DFT results

Q: What does r2SCAN give for RbCrSe2 (space group R3m, no. 160)?
A: The average on-site IFC (Rb) is 39 N/m, the average on-site IFC (Cr) is 144 N/m and the average on-site IFC (Se) is 105 N/m.

Task: estimate the r2SCAN result for CrTeS (space group F-43m, no. 216).
Answer: average on-site IFC (Cr) 159 N/m, average on-site IFC (Te) 82 N/m and average on-site IFC (S) 140 N/m

Task: estimate the r2SCAN+rVV10 result for K4(CO3)2·3H2O (space group C2/c, no. 15).
Answer: average on-site IFC (K) 48 N/m, average on-site IFC (H) 243 N/m, average on-site IFC (C) 879 N/m and average on-site IFC (O) 415 N/m

Task: estimate the r2SCAN+rVV10 result for KAgTe (space group P63/mmc, no. 194).
Answer: average on-site IFC (K) 29 N/m, average on-site IFC (Ag) 54 N/m and average on-site IFC (Te) 84 N/m

Q: What does r2SCAN give for NdBO3 (space group P-1)?
A: The average on-site IFC (Nd) is 226 N/m, the average on-site IFC (B) is 616 N/m and the average on-site IFC (O) is 309 N/m.

Q: What does r2SCAN+rVV10 give for SrAg2SnSeS3 (space group P1)?
A: The average on-site IFC (Ag) is 58 N/m, the average on-site IFC (Sr) is 41 N/m, the average on-site IFC (Sn) is 229 N/m, the average on-site IFC (Se) is 109 N/m and the average on-site IFC (S) is 109 N/m.

Task: estimate the r2SCAN result for Ca2NCl (space group R-3m, no. 166).
Answer: average on-site IFC (Ca) 119 N/m, average on-site IFC (N) 122 N/m and average on-site IFC (Cl) 56 N/m

Q: What does r2SCAN give for hexagonal ZrO (space group P-62m, no. 189)?
A: The average on-site IFC (Zr) is 298 N/m and the average on-site IFC (O) is 189 N/m.

Q: What does r2SCAN give for Ni2MnGa (space group I4/mmm, no. 139)?
A: The average on-site IFC (Ni) is 131 N/m, the average on-site IFC (Mn) is 161 N/m and the average on-site IFC (Ga) is 140 N/m.

Q: What does r2SCAN give for Lu6WO12 (space group R-3, no. 148)?
A: The average on-site IFC (Lu) is 251 N/m, the average on-site IFC (W) is 550 N/m and the average on-site IFC (O) is 205 N/m.

Q: What does r2SCAN+rVV10 give for Nd4S3Br6 (space group C2/c, no. 15)?
A: The average on-site IFC (Nd) is 124 N/m, the average on-site IFC (S) is 116 N/m and the average on-site IFC (Br) is 59 N/m.

Q: What does r2SCAN+rVV10 give for TiS3 (space group P21/m, no. 11)?
A: The average on-site IFC (Ti) is 216 N/m and the average on-site IFC (S) is 158 N/m.

Task: estimate the r2SCAN result for La2Be2O5 (space group C2/c, no. 15).
Answer: average on-site IFC (La) 203 N/m, average on-site IFC (Be) 248 N/m and average on-site IFC (O) 196 N/m

Q: What does r2SCAN give for dolomite-type MgSn(BO3)2?
A: The average on-site IFC (Mg) is 146 N/m, the average on-site IFC (Sn) is 429 N/m, the average on-site IFC (B) is 630 N/m and the average on-site IFC (O) is 353 N/m.

Q: What does r2SCAN give for Cu2CdGeSe2S2 (space group Fmm2, no. 42)?
A: The average on-site IFC (Cu) is 60 N/m, the average on-site IFC (Cd) is 86 N/m, the average on-site IFC (Ge) is 206 N/m, the average on-site IFC (Se) is 138 N/m and the average on-site IFC (S) is 141 N/m.

Task: estimate the r2SCAN result for SrZnAsF (space group P4/nmm, no. 129).
Answer: average on-site IFC (Sr) 95 N/m, average on-site IFC (Zn) 74 N/m, average on-site IFC (As) 113 N/m and average on-site IFC (F) 74 N/m

Task: estimate the r2SCAN+U result for LaMn3Ga4O12 (space group Im-3).
Answer: average on-site IFC (La) 207 N/m, average on-site IFC (Mn) 307 N/m, average on-site IFC (Ga) 266 N/m and average on-site IFC (O) 218 N/m

Q: What does r2SCAN give for Ca2NF (space group Fd-3m, no. 227)?
A: The average on-site IFC (Ca) is 134 N/m, the average on-site IFC (N) is 146 N/m and the average on-site IFC (F) is 40 N/m.

Q: What does r2SCAN give for cubic perovskite CsHgF3 (space group Pm-3m)?
A: The average on-site IFC (Cs) is 30 N/m, the average on-site IFC (Hg) is 155 N/m and the average on-site IFC (F) is 50 N/m.

Q: What does r2SCAN give for CuAuAl2O4 (space group P-6m2, no. 187)?
A: The average on-site IFC (Cu) is 171 N/m, the average on-site IFC (Au) is 200 N/m, the average on-site IFC (Al) is 312 N/m and the average on-site IFC (O) is 272 N/m.

Task: estimate the r2SCAN+rVV10 result for CaI2 (space group P-3m1, no. 164).
Answer: average on-site IFC (Ca) 70 N/m and average on-site IFC (I) 48 N/m

Q: What does r2SCAN give for Y2Zr2O7 (space group C2/m, no. 12)?
A: The average on-site IFC (Y) is 236 N/m, the average on-site IFC (Zr) is 468 N/m and the average on-site IFC (O) is 196 N/m.

Q: What does r2SCAN+U give for ZnMnTi(PO4)3 (space group Cc)?
A: The average on-site IFC (Zn) is 95 N/m, the average on-site IFC (Mn) is 353 N/m, the average on-site IFC (Ti) is 404 N/m, the average on-site IFC (P) is 979 N/m and the average on-site IFC (O) is 348 N/m.

Q: What does r2SCAN+rVV10 give for CH4LiO3P (space group P21/c, no. 14)?
A: The average on-site IFC (Li) is 82 N/m, the average on-site IFC (H) is 219 N/m, the average on-site IFC (C) is 777 N/m, the average on-site IFC (P) is 987 N/m and the average on-site IFC (O) is 387 N/m.